DFT results

Calculations on KYTe2 (space group R-3m) with r2SCAN+rVV10 yield an average QTAIM atomic volume of K of 22.2 Å^3, an average QTAIM atomic volume of Y of 16.6 Å^3 and an average QTAIM atomic volume of Te of 50.5 Å^3.